Calculated properties

Q: What does r2SCAN give for AgRhLa2 (R3m)?
A: The permittivity at 633 nm (ε1) is 0.51 and the permittivity at 633 nm (ε2) is 17.

Q: What does r2SCAN+rVV10 give for RhLiCs2I6 (P-3m1)?
A: The distance to the next valence band is 0.12 eV.

Task: estimate the r2SCAN result for a beryllium divacancy (V_Be–V_Be) in wurtzite BeO (P63mc) (remark: v_Be–v_Be can rearrange into a lower defect).
Answer: transition level above valence band (0/-1) 1.07 eV and transition level above valence band (-1/-2) 1.70 eV

Task: estimate the r2SCAN+rVV10 result for C14H15BrN2O (P-1).
Answer: mean Bader charge (C) 0.22 e, mean Bader charge (H) 0.04 e, mean Bader charge (O) -1.23 e, mean Bader charge (N) -1.28 e and mean Bader charge (Br) 0.00 e

Task: estimate the HSE06+SOC result for electrons in Y2Ag2Te3Se (Cm).
Answer: Seebeck coefficient at 300 K (doping 1e+18 per cm³) -500 μV/K, Seebeck coefficient at 300 K (doping 1e+19 per cm³) -302 μV/K, Seebeck coefficient at 300 K (doping 1e+20 per cm³) -117 μV/K and Seebeck coefficient at 300 K (doping 1e+21 per cm³) -39 μV/K

Q: What does PBEsol give for Y3C (11-20) (R-3m) (5.3 Å thick film)?
A: The surface energy is 1.3 J/m².

Q: What does r2SCAN give for a random alloy of GaRhO3 (R-3c)?
A: The formation energy is -1.5 eV per atom.

Q: What does r2SCAN with HSE06 band edges give for ZrSi2 on BAs(001) (remark: this method failed a lab check: a barrier's change between two contacts on one III–V crystal; this method failed a lab check: a barrier's change between two nitrides or other such compounds on Si or Ge)?
A: The electron barrier is 1.30 eV and the hole barrier is 0.46 eV.

Task: estimate the r2SCAN+U result for TaTiFeO6 (P42nm).
Answer: rms displacement at 298 K (O, c) 0.066 Å and rms displacement at 298 K (O, perpendicular to c) 0.074 Å

Task: estimate the r2SCAN result for Ca3K3IO8 (R-3m).
Answer: energy above hull 41 meV/atom, cohesive energy 4.20 eV/atom, density 3.24 g/cm³ and formation energy with spin-orbit coupling -2.008 eV/atom

Q: What does r2SCAN give for AmSbO4 (P21/c)?
A: The magnetic moment is 0.0 μB per atom.

Q: What does r2SCAN give for NaCaLaF6 (P3)?
A: The calculated band gap is 7.5 eV.

Task: estimate the r2SCAN result for Ga2BaGeO6 (C2/c).
Answer: hole mass (at 2° from a) 1.8 m_e, hole mass (at 2° from the normal to the ab plane) 7.2 m_e and hole mass (along b) 24 m_e

Task: estimate the r2SCAN+U result for Ir3NiO6 (P2/m).
Answer: elastic constant (C44) 53.4 GPa, elastic constant (C55) 74.0 GPa, elastic constant (C66) 67.0 GPa, elastic constant (C15) -9.2 GPa, elastic constant (C25) -24.7 GPa and elastic constant (C35) -6.0 GPa

Task: estimate the r2SCAN result for Sr2MnO3 (Pmn21).
Answer: shear modulus 47 GPa and Young's modulus 120 GPa

Q: What does r2SCAN give for InZn2Au4 (Cmcm)?
A: The volume is 18 Å³ per atom.

Q: What does r2SCAN give for IrBaP (P213)?
A: The interband ε2 (3 eV) is 12 and the interband ε2 (5 eV) is 5.9.

Task: estimate the r2SCAN+D3(BJ) result for AsS2 (C2/m).
Answer: lowest optical phonon at the zone centre (negative if imaginary) -107.9 cm⁻¹

Q: What does r2SCAN give for MnTi6Te2 (P-62m)?
A: The volume is 18 Å³ per atom.

Task: estimate the r2SCAN result for Rh3Mn2Sb (P-3m1).
Answer: site moments (Mn) 4.00 μB

Task: estimate the r2SCAN result for Ir2Ca2Si (110) (C2/c) (terminated by Ca over Ir).
Answer: surface energy 1.3 J/m²

Task: estimate the r2SCAN+U result for V2CoHgO7 (C2).
Answer: hole mass (at 2° from the normal to the ab plane) 3.9 m_e, hole mass (along b) 3.9 m_e and hole mass (at 2° from a) 8.1 m_e

Task: estimate the r2SCAN result for MnIrSi (P-62m).
Answer: mean Bader charge (Mn) 0.92 e, mean Bader charge (Ir) -1.62 e and mean Bader charge (Si) 0.70 e

Task: estimate the r2SCAN result for InNi6Y12 (111) (Im-3).
Answer: surface energy 1.1 J/m²

Task: estimate the r2SCAN+rVV10 result for a zinc telluride (110)/chromium disilicide (10-10) junction, fit 2.
Answer: shortest distance across 2.40 Å

Q: What does r2SCAN give for NbGaMg2N4 (Pmn21)?
A: The hole mass (along c) is 2.0 m_e, the hole mass (along a) is 2.1 m_e and the hole mass (along b) is 2.7 m_e.

Q: What does r2SCAN give for Ti4AlC2 (Cmcm)?
A: The density is 4.36 g/cm³, the energy above competing phases is 75 meV/atom, the cohesive energy is 6.08 eV/atom and the states at Fermi level is 0.44 per eV per atom.

Q: What does r2SCAN give for V4FeRu5 (P4/mmm)?
A: The mean Bader charge (V) is 1.13 e, the mean Bader charge (Fe) is 0.49 e and the mean Bader charge (Ru) is -1.01 e.

Q: What does r2SCAN give for InZrHfC (R3m)?
A: The states at the Fermi level per eV per atom of its element (Hf 5d) is 0.27, the states at the Fermi level per eV per atom of its element (Zr 4d) is 0.39, the states at the Fermi level per eV per atom of its element (In 5s) is 0.034, the states at the Fermi level per eV per atom of its element (In 5p) is 0.13 and the states at the Fermi level per eV per atom of its element (C 2p) is 0.031.

Task: estimate the r2SCAN+rVV10 result for a film of calcium(001) on C-terminated antiperovskite-structured Ti3AlC(001).
Answer: work of separation 1.64 J/m², work of adhesion (at most twice the metal's surface energy) 1.10 J/m², contact angle 0 degrees and spacing 2.31 Å

Q: What does optB88-vdW give for Cu3Ir2Pt (P-6m2) (+2.25% biaxial strain in (0001), no Poisson relaxation)?
A: The calculated band gap is 0.0 eV.

Q: What does r2SCAN give for the a-Al2O3/largely disordered Au3Nb interface, with 7 interfacial O atoms per nm² (remark: a learned potential made the glass)?
A: The work function of the parted electrode is 5.463 eV.